First-principles data

L11 PtCo was studied in PBEsol (remark: not the ground state), where its conventional cell volume (hexagonal axes) equals 78.05 Å³, its number of formula units Z equals 3 and its volume per atom equals 13.01 Å³. Within r²SCAN, Y2NiAlGe5 in Amm2, orthorhombic is found to have a conventional cell volume of 345.8 Å³ and a number of atoms in the cell of 18.